Q: What does GW (G₀W₀@r2SCAN) give for magnesium dimolybdate (MgMo₂O₇) (space group P2₁/c, monoclinic)?
A: The computed band gap is 6.38 eV.

Q: What does r²SCAN give for TlAl₃S₅ (space group C2/m, monoclinic)?
A: The effective mass of electrons along the crystallographic b axis is 0.55 m_0, the me* at 6° from c is 1.2 m_0 and the effective mass of conduction electrons along a direction inclined 6° to the reciprocal lattice vector a* is 2.7 m_0.

Q: What does GGA-PBEsol give for Hf2CoRh (space group P4/mmm)?
A: The DOS within ~0.2 eV of EF is 0.953 states/eV per atom and the ⟨vF⟩ is 4.030 10⁵ m/s.

Q: What does r²SCAN give for Ba₄AlTaO₈ (space group P2₁/c, monoclinic) (temperature: 300)?
A: The relative weight of four-phonon processes in the scattering of heat-conducting phonons at 300 K (r2SCAN Boltzmann transport) is 9.5 % and the phonon mean-free-path at a normalised accumulated thermal conductivity of 0.5 at 300 K (Peierls–Boltzmann equation, r²SCAN) is 14.3 nm.